1. Cu12Si5 (R32): DFT (PBEsol) unit cell volume (hexagonal axes, 51 atoms) 615.4 Å³
2. HfSnO4 (Cmmm): DFT (LDA) unit cell volume 146.1 Å³, number of atoms in the cell 12
3. C12H19N3O4 (Pc, #7): r2SCAN+rVV10 unit cell volume (76 atoms) 651.3 Å³, volume per atom 8.570 Å³
4. trinickel phosphide (Cmcm, #63): DFT (r2SCAN) unit cell volume (16 atoms) 171.8 Å³
5. InGaAl2N3Sb (Pm, #6): OFR2 unit cell volume (8 atoms) 134.1 Å³
6. ReO3-type tungsten trioxide: WC unit cell volume 55.44 Å³, number of atoms in the cell 4
7. CuAu-ordered InGaP2: DFT (PBEsol) unit cell volume (4 atoms) 90.58 Å³, volume per atom 22.64 Å³
8. Cs2Au4AsP (Amm2, #38): DFT (PBEsol) unit cell volume (16 atoms) 505.7 Å³, volume per atom 31.61 Å³
9. Nb5Mo4 (P-3m1, #164): DFT (r2SCAN) unit cell volume 151.2 Å³, number of formula units Z 1
10. Ca2PdCuAl4 (Amm2, #38): DFT (r2SCAN) unit cell volume (Z = 2) 313.2 Å³, volume per atom 19.57 Å³
11. Sr2Ca2SiGe (Imma): DFT (PBEsol) unit cell volume 729.8 Å³, number of formula units Z 4
12. WRuN (P4/nmm): DFT (PBEsol) unit cell volume 68.09 Å³, number of formula units Z 2
13. TaGeSi (Fdd2, #43): DFT (PBE) unit cell volume (Z = 8) 376.1 Å³, volume per atom 15.67 Å³
14. LiIr (P63/mmc, #194): r2SCAN+rVV10 unit cell volume (4 atoms) 52.56 Å³
15. InSbS3 (Pnma, #62): rev-vdW-DF2 unit cell volume 476.4 Å³, number of atoms in the cell 20
16. Ni3Ga3Al (I41/acd, #142): DFT (r2SCAN) unit cell volume 1454 Å³, number of formula units Z 16
17. Zr3CTe (Cmcm): r2SCAN+rVV10 unit cell volume 373.8 Å³, number of atoms in the cell 20
18. Zr2InC (R3m, #160): PET-OMAD-S (machine-learned potential) unit cell volume (hexagonal axes, Z = 3) 214.6 Å³
19. boron arsenide (P63/mmc, #194): rev-vdW-DF2 unit cell volume 72.84 Å³, number of formula units Z 2
20. NbCo2Cu (Immm, #71): hybrid DFT (HSE06) unit cell volume 96.82 Å³, number of atoms in the cell 8, volume per atom 12.10 Å³
21. Mg2AlNbO6 (R3, #146): DFT (r2SCAN) unit cell volume (hexagonal axes, 30 atoms) 305.4 Å³
22. LaNiZn2 (Cmcm, #63): DFT (PBE) unit cell volume 301.3 Å³, number of atoms in the cell 16, volume per atom 18.83 Å³
23. CdZnSSe (Pmm2, #25): PET-MAD-S 1.6 (machine-learned potential) unit cell volume 95.65 Å³, number of atoms in the cell 4, volume per atom 23.91 Å³
24. HgCoGeS4 (I-42m, #121): DFT (r2SCAN) unit cell volume 625.0 Å³, number of atoms in the cell 28, volume per atom 22.32 Å³